Computed values

crystal & space group & system & method & result \\
\hline
Ag2 F6 Zr1 & No. 14 & - & r2SCAN meta-GGA & shortest Zr–F bond length 2.01 Å; shortest Ag–F bond length 2.38 Å \\
V2WB6 & P6/mmm & (10-10) surface, 9.0 Å film & DFT (PBEsol) & surface energy per unit area 2.93 J/m² \\
Fe3 N2 S1 & No. 9 & - & r2SCAN meta-GGA & shear modulus 45 GPa; elastic modulus 120 GPa \\
NiRhAl2 & P4/mmm & - & HSE06 hybrid DFT & average DOS within approximately ±0.2 eV of the Fermi level 0.355 states/eV per atom; average electron speed at the Fermi level 7.124 10⁵ m/s; c$_{11}$ 330.8 GPa; c$_{12}$ 85.88 GPa; c$_{13}$ 149.0 GPa; c$_{33}$ 301.8 GPa \\